Simulation summary

According to r²SCAN+rVV10, ZrRb₂Te₂Se (space group Cmc2₁, #36) has a unit cell volume of 961.4 Å³ and a number of formula units Z of 4.